formula; symmetry; system; theory; remark; result
In₃Ga₄PAs₆; Cm, #8; Ge replacing As (site 5 of 6), 16.7% Ge doping; DFT (r2SCAN); doubtful: the k-mesh, or the interpolation on it, may be too coarse; mean dopant–neighbour distance over the 4 closest atoms 2.571 angstrom
MgCd₆ZnSe₈; I-4m2, #119; As replacing Se (next to 3 Cd and 1 Mg), 1 out of 16; DFT (r2SCAN); -; "mean dopant–neighbour distance over the 4 closest atoms 2.604 angstrom; volume change per atom 0.038 %"